First-principles data

- I5 Mn2 Rb1 in C2, no. 5: r2SCAN total spin moment 0.00 μB/formula unit
- Ba2 K4 O1 Sb2 in I4/mmm, no. 139: r2SCAN total spin moment 0.00 μB/formula unit
- K1 Na1 S2 Te1 in Pmn21, no. 31: r2SCAN net moment 0.00 μB/formula unit
- Al3 C3 N7 in R3, no. 146: r2SCAN net magnetic moment 0.00 μB/formula unit
- Ac2 Ba1 O4 in R-3m, no. 166: r2SCAN total magnetic moment 0.00 μB/formula unit
- C2 Cd1 Fe1 O6 in P-1, no. 2: r2SCAN+U total magnetic moment 0.00 μB per formula unit
- Be2Si4C5 in P42/nmc: r2SCAN magnetic moment 0.00 μB/formula unit
- As1 Fe1 Mn3 P3 in Pm, no. 6: r2SCAN net magnetic moment 0.00 μB per formula unit
- Bi3 Lu1 O6 in R3, no. 146: r2SCAN+rVV10 magnetic moment 0.00 μB/formula unit
- Al1 Cu1 Hg2 S4 in I-4, no. 82: r2SCAN magnetic moment 0.00 μB per formula unit
- Bi2 F8 Fe1 in C2/m, no. 12: r2SCAN (remark: other calculations of this phase find no net moment) total spin moment per formula unit 4.00 μB
- In1 O1 Ti3 in Pm-3m, no. 221: r2SCAN+D3(BJ) net magnetic moment 2.93 μB/formula unit
- Ba1 F5 Fe1 in P21, no. 4: r2SCAN magnetic moment per formula unit 0.00 μB
- Al6 Co3 Ni1 in Amm2, no. 38: r2SCAN (remark: another spin order may be lower) net moment 2.85 μB/formula unit
- YCoNi4 in Cmmm: PBE net moment 2.78 μB/formula unit
- LiBr in P63/mmc: r2SCAN+D4 magnetic moment 0.00 μB per formula unit